Compound & Space group & Theory & Result \\
\hline
Ca2AgRh3O8 & R3m & r²SCAN & electron effective mass in the ab plane 9.1 m0; electron effective mass along [001] 15 m0 \\
SnRh₂BaSb & P4/nmm & r²SCAN & bulk resistivity times mean free path along the axis where the product is largest 40.6 ×10⁻¹⁶ Ω m² \\